## CdSiAsP (I2₁2₁2₁, orthorhombic)
HSE06 + spin-orbit coupling results
undoped Seebeck coefficient α at 900 K (scattering rate ∝ DOS): -701 uV/K

## Ga₂SnTe (I4̄2d, tetragonal)
HSE06 + spin-orbit coupling results
undoped Seebeck coefficient α at 300 K (scattering rate ∝ DOS): -919 uV/K
undoped Seebeck coefficient α at 600 K (scattering rate ∝ DOS): -450 uV/K
undoped Seebeck coefficient α at 900 K (scattering rate ∝ DOS): -308 uV/K

## Pd3PtS4 (P42/m)
HSE06 + spin-orbit coupling results
undoped Seebeck coefficient α at 600 K (scattering rate ∝ DOS): -587 uV/K
undoped Seebeck coefficient α at 900 K (scattering rate ∝ DOS): -386 uV/K

## YCuSeS (P3m1)
r2SCAN + spin-orbit coupling results
undoped Seebeck coefficient α at 900 K (scattering rate ∝ DOS): 501 uV/K